Simulation summary

HfNb5VN7 (space group I4mm) by r²SCAN (remark: another spin order may be lower) -> net magnetic moment per formula unit 1.52 μB
NiRh2 (space group Immm) by r²SCAN -> net magnetic moment per formula unit 1.69 μB